DFT (r2SCAN) gives GaRh2 in P6_3/mmc a mean Bader basin volume (Rh) of 15.3 Å³ and a mean Bader basin volume (Ga) of 10.9 Å³.

DFT (r2SCAN) gives La2Pt2Si in Immm a mean Bader basin volume (La) of 21.5 Å³, a mean Bader basin volume (Pt) of 23.8 Å³ and a mean Bader basin volume (Si) of 20.7 Å³.

DFT (r2SCAN) predicts that GaCuPd3 in Cmcm has a mean Bader basin volume (Pd) of 15.9 Å³, a mean Bader basin volume (Cu) of 10.8 Å³ and a mean Bader basin volume (Ga) of 11.2 Å³.

DFT (r2SCAN) predicts that Sn2Rh3Sr in P6/mmm has a mean Bader basin volume (Sr) of 19.2 Å³, a mean Bader basin volume (Rh) of 21.9 Å³ and a mean Bader basin volume (Sn) of 18.7 Å³.

r²SCAN+rVV10 predicts that GaCuBr4 in P-42c has a mean Bader basin volume (Cu) of 15.6 Å³, a mean Bader basin volume (Ga) of 12.8 Å³ and a mean Bader basin volume (Br) of 34.8 Å³.

r²SCAN+rVV10 gives C12H14N2NiO8 in P-1 a mean Bader basin volume (N) of 12.6 Å³, a mean Bader basin volume (H) of 3.4 Å³, a mean Bader basin volume (Ni) of 8.9 Å³, a mean Bader basin volume (C) of 9.1 Å³ and a mean Bader basin volume (O) of 16.7 Å³.

r²SCAN+rVV10 predicts that GdOAt in P4/nmm has a mean Bader basin volume (Gd) of 16.1 Å³, a mean Bader basin volume (O) of 12.9 Å³ and a mean Bader basin volume (At) of 47.0 Å³.

DFT (r2SCAN) predicts that Ag5LiF6 in C2/m has a mean Bader basin volume (Li) of 3.0 Å³, a mean Bader basin volume (Ag) of 16.9 Å³ and a mean Bader basin volume (F) of 12.0 Å³.

DFT (r2SCAN) gives Cr7Ti6 in R-3m a mean Bader basin volume (Ti) of 12.0 Å³ and a mean Bader basin volume (Cr) of 15.4 Å³.

r²SCAN+rVV10 gives Re4O9Cl8 in P-1 a mean Bader basin volume (Re) of 11.6 Å³, a mean Bader basin volume (O) of 16.3 Å³ and a mean Bader basin volume (Cl) of 29.7 Å³.

DFT (r2SCAN) predicts that Ga2La4N in I4/mmm has a mean Bader basin volume (La) of 25.7 Å³, a mean Bader basin volume (Ga) of 39.6 Å³ and a mean Bader basin volume (N) of 15.0 Å³.

r²SCAN+U predicts that V2MnMgO6 in C2/c has a mean Bader basin volume (Mg) of 4.8 Å³, a mean Bader basin volume (Mn) of 9.2 Å³, a mean Bader basin volume (V) of 8.4 Å³ and a mean Bader basin volume (O) of 14.1 Å³.

r²SCAN+rVV10 gives MnCuCs2S4 in Fddd a mean Bader basin volume (Cs) of 37.0 Å³, a mean Bader basin volume (Cu) of 13.1 Å³, a mean Bader basin volume (Mn) of 10.3 Å³ and a mean Bader basin volume (S) of 31.6 Å³.

DFT (r2SCAN) predicts that InMgLiF6 in P4_2nm has a mean Bader basin volume (Li) of 3.0 Å³, a mean Bader basin volume (Mg) of 4.5 Å³, a mean Bader basin volume (In) of 11.1 Å³ and a mean Bader basin volume (F) of 14.4 Å³.

r²SCAN+rVV10 predicts that C10H9BrRu in P2_1/m has a mean Bader basin volume (Ru) of 17.9 Å³, a mean Bader basin volume (C) of 10.5 Å³, a mean Bader basin volume (H) of 6.1 Å³ and a mean Bader basin volume (Br) of 35.0 Å³.

r²SCAN+rVV10 gives MoTa2S6 in Cm a mean Bader basin volume (Ta) of 12.3 Å³, a mean Bader basin volume (Mo) of 13.1 Å³ and a mean Bader basin volume (S) of 22.2 Å³.

DFT (r2SCAN) gives Ni6Eu3Si2 in Im-3m a mean Bader basin volume (Eu) of 18.8 Å³, a mean Bader basin volume (Ni) of 13.8 Å³ and a mean Bader basin volume (Si) of 16.6 Å³.

r²SCAN+rVV10 predicts that P2O3 in P2_1 has a mean Bader basin volume (P) of 13.2 Å³ and a mean Bader basin volume (O) of 14.5 Å³.

DFT (r2SCAN) gives Sr2TlAtO6 in R3 a mean Bader basin volume (Tl) of 15.8 Å³, a mean Bader basin volume (Sr) of 17.4 Å³, a mean Bader basin volume (At) of 14.4 Å³ and a mean Bader basin volume (O) of 15.0 Å³.

DFT (r2SCAN) gives Y2Ti2Co15 in R-3m a mean Bader basin volume (Y) of 14.2 Å³, a mean Bader basin volume (Ti) of 10.1 Å³ and a mean Bader basin volume (Co) of 13.3 Å³.

r²SCAN+U predicts that RhNiSr2O6 in I4/m has a mean Bader basin volume (Sr) of 15.5 Å³, a mean Bader basin volume (Ni) of 8.1 Å³, a mean Bader basin volume (Rh) of 9.4 Å³ and a mean Bader basin volume (O) of 11.9 Å³.

DFT (r2SCAN) predicts that Sr2SF2 in P-3m1 has a mean Bader basin volume (Sr) of 17.8 Å³, a mean Bader basin volume (S) of 34.1 Å³ and a mean Bader basin volume (F) of 16.5 Å³.

DFT (r2SCAN) predicts that Ba3Pt4Ga4 in Cmcm has a mean Bader basin volume (Ba) of 27.2 Å³, a mean Bader basin volume (Pt) of 29.8 Å³ and a mean Bader basin volume (Ga) of 15.5 Å³.

DFT (r2SCAN) gives ErSi2 in I4_1/amd a mean Bader basin volume (Er) of 15.8 Å³ and a mean Bader basin volume (Si) of 20.1 Å³.